First-principles data

InAlPSb (space group P3m1); PBE; formation energy -0.17 eV per atom
GaAlN2 (space group R3m); MACE-MPA-0 (machine-learned potential); formation energy -0.99 eV per atom